First-principles data

compound & space group & theory & result \\
\hline
Fe4IrMnSi2 & P-4m2 & LDA & cell volume (8 atoms) 87.02 Å³ \\
SrPdAu4 & F-43m & MS0 & conventional cell volume (Z = 4) 466.6 Å³ \\
Cs2KRbAu2P2 & Pm & r2SCAN & volume of the unit cell 260.8 Å³; number of formula units Z 1 \\
Be2SiO4 & I-42d & r2SCAN & unit cell volume 227.1 Å³; number of formula units Z 4 \\
Mg5S4Te & R-3m & PBEsol & volume of the conventional unit cell (hexagonal axes) 568.1 Å³; number of formula units Z 3 \\
Zn2Ta3O5N3 & Cmc21 & PBEsol & unit cell volume 613.6 Å³; number of atoms in the cell 52 \\
TiCu2Ga & P4/mmm & r2SCAN & unit cell volume (4 atoms) 54.58 Å³; volume per atom 13.65 Å³ \\
CuSnO2 & P4/nmm & PBEsol & unit cell volume (8 atoms) 126.7 Å³ \\
HfVN2 & R3m & PET-OMat-S (machine-learned potential) & conventional cell volume (hexagonal axes, 12 atoms) 154.6 Å³ \\
SrHfSi2O7 & C2 & r2SCAN & cell volume V 281.4 Å³; number of formula units Z 2 \\
ZrO2 & P3121 & rigid-ion Morse (force field) & unit-cell volume (Z = 3) 250.3 Å³ \\
GaBP2 & P-4m2 & PBEsol & unit cell volume 61.87 Å³; number of formula units Z 1; volume per atom 15.47 Å³ \\
K2Cu(CO3)2 & Fdd2 & r2SCAN+rVV10 & cell volume V (Z = 8) 1192 Å³ \\
RbKAg2Te2 & C2/m & HSE06 & unit cell volume (12 atoms) 406.3 Å³ \\
Li4Ni3GaGe2 & R-3m & r2SCAN & unit cell volume (hexagonal axes) 360.3 Å³; number of formula units Z 3 \\
Ba2Sr2Ti2Se5S3 & P1 & PBEsol & conventional cell volume 391.2 Å³; number of atoms in the cell 14; volume per atom 27.94 Å³ \\
Mg(ClO4)2·4H2O & C2/m & r2SCAN+rVV10 & cell volume (Z = 2) 474.7 Å³ \\
MoGa2Al & I4/mmm & LDA & unit cell volume (Z = 2) 115.2 Å³ \\
Ti6ZnAl & Pm-3 & HSEsol & unit-cell volume 126.7 Å³; number of atoms in the cell 8 \\
CaFeNiP2 & I-4m2 & r2SCAN & cell volume V 148.2 Å³; number of atoms in the cell 10 \\
MgSiSb2 & Pna21 & PBE & unit cell volume 497.2 Å³; number of formula units Z 4 \\
LaMg3N3 & Pc & r2SCAN+rVV10 & volume of the unit cell (70 atoms) 970.2 Å³ \\
HfSn3O8 & C2/m & SevenNet-l3i5 (machine-learned potential) & cell volume (24 atoms) 303.9 Å³ \\
Tl2Np2HfS6 & C2/m & r2SCAN+rVV10 & conventional cell volume (Z = 2) 604.1 Å³ \\
hexagonal Ge2Sb2Te5 & - & r2SCAN+rVV10 & unit cell volume (Z = 1) 272.7 Å³ \\
cryolite-type Na3ScF6 & - & PBEsol & volume of the unit cell (20 atoms) 262.2 Å³; volume per atom 13.11 Å³ \\
MgCd4O5 & I4/m & PBEsol & unit-cell volume 245.5 Å³; number of formula units Z 2; volume per atom 12.28 Å³ \\
Rb8Na16Sb7PSe32 & I-42m & HSEsol & unit cell volume 3983 Å³; number of formula units Z 2 \\
hexagonal TiB2 & - & PET-MAD-S 1.6 (machine-learned potential) & cell volume 25.62 Å³; number of formula units Z 1; volume per atom 8.540 Å³ \\
Co3In2 & P4/mmm & MACE-MPA-0 (machine-learned potential) & volume of the conventional unit cell 144.6 Å³; number of formula units Z 2; volume per atom 14.46 Å³ \\
B1 HfN & - & AM05 & cell volume (Z = 4) 90.87 Å³ \\
NbSi2 & Cmcm & HSE06 & conventional cell volume (12 atoms) 177.8 Å³; volume per atom 14.82 Å³ \\